| compound | symmetry | theory | N(EF) with SOC [per eV per atom] |
|---|---|---|---|
| Zr2Ta3Mo | R-3m | r2SCAN meta-GGA | 1.21 |